First-principles data

Pt2VTi in P4/mmm, No. 123 by r²SCAN => total magnetic moment per atom 0.00 μB per atom
AcCaKBr6 in P-31c, No. 163 by r2SCAN+rVV10 => number of 3p electrons per potassium atom in filled states 6.0, occupied K 3p band center relative to the valence band maximum -11.55 eV, number of 6d electrons per actinium atom in filled states 1.6, number of 5f electrons per actinium atom in filled states 0.4, occupied Ac 5f band center relative to the valence band maximum -0.74 eV, number of 4p electrons per bromine atom in filled states 5.5
pyrite-type platinum diarsenide, conduction-band electrons by r2SCAN+SOC (remark: The undoped crystal's own electrons and holes change the coefficient by 10 μV/K or more up to 10¹⁸ per cm³ at 600 K and up to 10¹⁹ at 900 K, and the second set's often at heavier doping and lower temperature too. Those values hang on the gap, and on giving electrons and holes the same relaxation time. r2SCAN usually makes a gap too narrow. HSE06 gives these bands a gap of 0.64 eV) => peak relaxation-time-normalized power factor at 300 K 9.7 ×10¹⁰ W/(m K² s), peak relaxation-time-normalized power factor at 600 K 35 ×10¹⁰ W/(m K² s), peak relaxation-time-normalized power factor at 900 K 72 ×10¹⁰ W/(m K² s)
Ag2Ga2SSe3 in C2, +1.6% biaxial strain in the (001) plane, other dimensions held by r²SCAN => computed bandgap 0.95 eV
Sr2SnO4 (strontium orthostannate) in P42/ncm, No. 138 by r²SCAN => enthalpy of formation -2.64 eV atom⁻¹
K2SiP2 in Ibam, No. 72 by r2SCAN+rVV10 => elastic stiffness constant C44 4.7 GPa, elastic stiffness constant C55 14.9 GPa, elastic stiffness constant C66 11.9 GPa
Cu2Sb2Se5, neutral Sb-site vacancy in a sheet, simulation box of 36 atoms by OFR2 (remark: doubtful) => work function 5.38 eV
TiZrSc in P-6m2, No. 187 by r²SCAN => saturation magnetic polarisation J_s 0.088 T, spin polarization at the Fermi level -39 %
NiLaAs in I41md, No. 109 by r²SCAN => mean atomic volume 20.5 Å^3/atom
CrMnLiF6 in P-31c, No. 163 by r2SCAN+SOC => spin magnetisation 0.90 T [lab value: CrMnLiF6 (phase not stated): saturation moment per atom 0.456 μB (4.2 K)]
ZrCdBi2O6 in R3, No. 146 by r²SCAN => NN Zr–O separation 2.04 Å, NN Cd–O separation 2.22 Å, NN Bi–O separation 2.23 Å
InScF4 in C2/c, No. 15, F self-interstitial by r2SCAN with HSE06 band edges => zero-phonon line (ZPL) for electron capture at q = 0 2.49 eV, classical electron capture barrier ΔE_b (initial charge 0) 0.24 eV, vertical emission energy for radiative electron capture by the 0 state 1.13 eV, FWHM at 300 K of the luminescence from electron capture by a centre of charge 0 0.69 eV
MgFeSn2O6 in P1, at 600 K by r2SCAN+U => κ_L 4.3 W m⁻¹ K⁻¹, k_L (no isotope scattering) 4.3 W m⁻¹ K⁻¹, lattice thermal conductivity of a polycrystal with 100 nm grains 3.1 W m⁻¹ K⁻¹, lattice heat diffusivity 1.3 mm²/s, volumetric heat capacity at constant volume 3.34 MJ/(m³ K), heat-capacity-weighted anharmonic linewidth (% of frequency) 3.7
V2ZrTa2N5 in P3m1, No. 156 by r2SCAN+SOC => mean atomic volume 10.2 Å^3/atom
Ga2Pt2MnTi in P-3m1, No. 164 by r²SCAN (remark: metallic, and in good metals electrons carry most of the heat) => bulk-to-shear modulus ratio 2.81, longitudinal speed of sound 4.47 km/s, transverse speed of sound 2.19 km/s, mean acoustic wave velocity 2.46 km/s, Θ_D 297 K, κ_ph,min 0.81 W m⁻¹ K⁻¹
In2MgSr8 in Immm, No. 71 by r²SCAN => number of 5s electrons per indium atom in filled states 1.7, occupied In 5s band center relative to the Fermi level -5.07 eV, number of 5p electrons per indium atom in filled states 3.8, occupied In 5p band center relative to the Fermi level -0.99 eV